According to DFT-r2SCAN, RbY3Zn4Te2 [R3m] has an ωp,mid/ωp,min of 8.9.